Task: estimate the DFT (PBE) result for PdNiAuZn (F-43m).
Answer: volume of the unit cell (Z = 4) 228.2 Å³

Q: What does BEEF-vdW give for chalcopyrite CdGeAs2?
A: The unit cell volume is 430.4 Å³ and the number of atoms in the cell is 16.

Task: estimate the r²SCAN+D3(BJ)-ATM result for BiGaSe2Te (R3m, #160).
Answer: unit cell volume (hexagonal axes) 405.6 Å³ and number of atoms in the cell 15

Q: What does r²SCAN+U give for Cu2FeAlO5 (P-1)?
A: The unit cell volume (Z = 2) is 183.8 Å³ and the volume per atom is 10.21 Å³.

Q: What does hybrid DFT (HSE06) give for SrCa2Sc6O12 (P-3, #147)?
A: The unit cell volume (Z = 1) is 253.7 Å³.

Q: What does PET-OMAD-S (machine-learned potential) give for RuCu (Pm-3m, #221)?
A: The unit cell volume is 24.83 Å³ and the number of atoms in the cell is 2.

Q: What does DFT (r2SCAN) give for TiVB4 (Immm)?
A: The volume of the conventional unit cell is 97.44 Å³, the number of atoms in the cell is 12 and the volume per atom is 8.120 Å³.

Q: What does DFT (PBEsol) give for HgSb (Pbca, #61)?
A: The cell volume (16 atoms) is 461.3 Å³ and the volume per atom is 28.83 Å³.

Task: estimate the DFT (r2SCAN) result for GaAlO3 (I-4m2, #119).
Answer: cell volume V 97.90 Å³ and number of atoms in the cell 10

Task: estimate the DFT (r2SCAN) result for Sn2S3Se (Imm2, #44).
Answer: unit-cell volume (24 atoms) 589.2 Å³

Q: What does hybrid DFT (HSE06) give for Mo2WAl9 (Fmmm)?
A: The unit cell volume is 716.3 Å³ and the number of atoms in the cell is 48.

Q: What does DFT (r2SCAN) give for LaCuSe2 (R-3m, #166)?
A: The cell volume V (hexagonal axes, 12 atoms) is 402.0 Å³.

Q: What does DFT-LDA give for Ag5PdSn2 (Pmm2, #25)?
A: The cell volume V (8 atoms) is 137.0 Å³ and the volume per atom is 17.12 Å³.

Q: What does PET-MAD-S 1.6 (machine-learned potential) give for HfTi2C2 (R-3m)?
A: The cell volume V (hexagonal axes) is 196.6 Å³ and the number of atoms in the cell is 15.

Task: estimate the hybrid DFT (HSE06) result for CoRh2Pt (I-4m2, #119) (remark: doubtful).
Answer: volume of the unit cell 111.5 Å³, number of atoms in the cell 8 and volume per atom 13.94 Å³

Q: What does DFT (r2SCAN) give for BaThO3 (Imma, #74)?
A: The unit cell volume (Z = 4) is 366.6 Å³.